Simulation summary

Within PBEsol, hcp Au (remark: doubtful) is found to have a volume of the unit cell of 33.99 Å³ and a number of atoms in the cell of 2.

TmAgSe2 (space group P-421m) was studied in PBEsol, where its volume of the unit cell (Z = 2) equals 186.3 Å³.

Within rVV10, Bi3AsSe6 (space group R3m) is found to have a volume of the unit cell (hexagonal axes) of 852.1 Å³ and a number of atoms in the cell of 30.

W2MoS6 (space group Cm) was studied in PET-OMAD-S+D3(BJ) (machine-learned potential), where its volume of the unit cell (Z = 2) equals 294.6 Å³ and its volume per atom equals 16.36 Å³.

NiSi2P3 (space group Cc) was studied in BEEF-vdW, where its volume of the unit cell (24 atoms) equals 422.3 Å³.

NbCoPd (space group Imm2) was studied in vdW-DF3-opt2, where its volume of the unit cell equals 86.27 Å³, its number of formula units Z equals 2 and its volume per atom equals 14.38 Å³.

KNa13LaTcSi4O20 (space group P1) was studied in r²SCAN, where its volume of the unit cell equals 542.0 Å³ and its number of formula units Z equals 1.

Within PBEsol, LaPd2Ga3 (space group P6/mmm) is found to have a volume of the unit cell of 107.5 Å³ and a number of atoms in the cell of 6.